Simulation summary

crystal, symmetry, expt., theory, result
Ra₂Cu₂VF₁₂ (radium copper vanadium fluoride), #2, -, r2SCAN+U, E above hull 2 meV atom⁻¹; mass density 5.95 g/cm3; E_form (SOC) -3.058 eV atom⁻¹
EuBi2O4I, P4/mmm, -, r2SCAN, E above hull 0.0 meV atom⁻¹; crystal binding energy relative to isolated atoms 4.30 eV atom⁻¹; mass density 8.37 g/cm3; E_form (SOC) -1.777 eV atom⁻¹
MnScO₃ (manganese scandium oxide), #14, MnScO3 (P63cm): density = 4350 kg/m³, r2SCAN+U, E above hull 51 meV atom⁻¹; mass density 4.66 g/cm3
TlVCl₂F, #123, -, r2SCAN+U, E above hull 46 meV atom⁻¹; mass density 5.41 g/cm3; E_form (SOC) -1.780 eV atom⁻¹
ordered K₀.₅Li₀.₅MnF₃, #146, -, r2SCAN+U, E above hull 60 meV atom⁻¹; mass density 3.38 g/cm3
Li4Be3(PO4)3Cl, P-43n, -, r2SCAN, E above hull 0.0 meV atom⁻¹; crystal binding energy relative to isolated atoms 5.43 eV atom⁻¹; mass density 2.42 g/cm3
ordered Na₀.₅Li₁.₅Si₃, #62, -, r2SCAN, E above hull 0.0 meV atom⁻¹; crystal binding energy relative to isolated atoms 3.53 eV atom⁻¹; mass density 2.02 g/cm3
LiPuOSe, #129, -, r2SCAN, E above hull 2 meV atom⁻¹; crystal binding energy relative to isolated atoms 4.98 eV atom⁻¹; mass density 8.05 g/cm3; E_form (SOC) -2.423 eV atom⁻¹